First-principles data

[r2SCAN] B3 Ti2 [Cmcm]: unit-cell volume = 186.4 Å³, number of formula units Z = 4
[SCAN] B1 Br3 O7 Pb7 [C2/c]: volume of the unit cell (144 atoms) = 3096 Å³
[SCAN] C6 Hf5 Zr1 [C2/m]: unit cell volume (Z = 2) = 297.5 Å³
[PET-MAD-S 1.6 (machine-learned potential)] Cd1 Cu2 Ge1 S4 [Aem2]: cell volume V (Z = 4) = 634.4 Å³
[r2SCAN] Pd7Au3Zn2 [Fmmm]: unit cell volume (48 atoms) = 734.9 Å³
[rVV10] Nb1 Se4 Ti1 [P2/m]: cell volume V = 135.4 Å³, number of atoms in the cell = 6, volume per atom = 22.56 Å³
[r2SCAN] Au2 Ga1 Pb2 [Cmc21]: cell volume V = 516.0 Å³, number of atoms in the cell = 20
[r2SCAN] Ba3Zn2Al4 [C2/m]: cell volume V = 524.0 Å³, number of atoms in the cell = 18
[PBEsol] Hf2CCd [R3m]: conventional cell volume (hexagonal axes) = 205.7 Å³, number of formula units Z = 3, volume per atom = 17.14 Å³
[r2SCAN] C1 Cl1 N1 Ni1 [Immm]: unit cell volume = 281.4 Å³, number of formula units Z = 4
[r2SCAN+U] BaMn2O4 [Pbcm]: cell volume V = 372.7 Å³, number of formula units Z = 4
[r2SCAN] GaBAs2 [R3m]: volume of the unit cell (hexagonal axes, 12 atoms) = 217.5 Å³
[PBEsol] Sn3Zr2TiO9 [Amm2]: unit cell volume (30 atoms) = 409.6 Å³, volume per atom = 13.65 Å³
[PBE] m-HfO2: unit-cell volume = 140.0 Å³, number of formula units Z = 4, volume per atom = 11.67 Å³
[r2SCAN] β-cristobalite SiO2 [I-42d]: cell volume V (Z = 4) = 180.4 Å³
[MACE-MPA-0+D3(BJ) (machine-learned potential)] Ga1 In1 O3 [Cmc21]: unit cell volume = 255.5 Å³, number of formula units Z = 4